[r2SCAN] La2Sn0.5Zr1.5O7 [Fd-3m], randomly substituted solid solution: mean separation between nearest-neighbor tin and oxygen atoms = 2.08 angstrom, mean separation between nearest-neighbor zirconium and oxygen atoms = 2.11 angstrom
[r2SCAN] NiAl1−xScx (x = 0.5) [Pm-3m], randomly substituted solid solution: mean separation between nearest-neighbor nickel and aluminum atoms = 2.56 angstrom, mean separation between nearest-neighbor nickel and scandium atoms = 2.66 angstrom